We ran HSE06 hybrid DFT on trigonal YGeTaO6 (P-31m, No. 162) and found that its energy difference ΔE with respect to the P-31c ordered configuration is 17.55 meV per atom.